DFT results

Q: What does DFT-PBEsol give for BGaSb2 (space group R3m)?
A: The unit cell volume (hexagonal axes, Z = 3) is 275.9 Å³ and the volume per atom is 22.99 Å³.

Task: estimate the optB88-vdW result for Zn2SSe (space group Ima2).
Answer: unit cell volume 689.2 Å³, number of formula units Z 8 and volume per atom 21.54 Å³

Q: What does PET-OMat-S (machine-learned potential) give for AlGa2N4Y (space group P-42m)?
A: The unit cell volume is 104.2 Å³ and the number of atoms in the cell is 8.

Q: What does PET-OMat-S (machine-learned potential) give for TiFeSn (space group F-43m)?
A: The conventional cell volume is 217.2 Å³ and the number of formula units Z is 4.

Q: What does DFT-r2SCAN give for CaPb(BO3)2 (space group R-3)?
A: The unit cell volume (hexagonal axes) is 349.8 Å³ and the number of atoms in the cell is 30.

Q: What does r2SCAN+U give for O8V3Zn (space group Cm)?
A: The unit cell volume (24 atoms) is 274.8 Å³.

Q: What does DFT-r2SCAN give for CuLi2Sb (space group F-43m)?
A: The unit-cell volume is 249.9 Å³ and the number of formula units Z is 4.

Q: What does DFT-PBE give for In4P3Sb (space group P3m1)?
A: The conventional cell volume is 230.3 Å³ and the number of formula units Z is 1.